DFT results

crystal; symmetry; system; functional; mean distance from Zr to its 6 nearest neighbours [Å]
ordered Zr0.5Ti0.5S; Pmmn, #59; (2,2) superlattice; r2SCAN meta-GGA; 2.603